[r²SCAN] HfTi3 (P6/mmm): maximum local moment m_max = 0.68 μ_B, saturation magnetic polarisation J_s = 0.00 T, unsigned degree of spin polarisation at E_F = 0.00 %, energetic preference for ferromagnetism over the lowest-lying alternative ordering = -12 meV per magnetic atom